Calculated properties

crystal, symmetry, functional, density [g/cm³], energy above competing phases [meV/atom]
BiSnBr2, "P-3m1, No. 164", vdW-DF-cx, 5.87, 60